Ga<sub>2</sub>TeS (P4/mmm) by DFT (PBE) => unit cell volume 90.40 Å³, number of formula units Z 1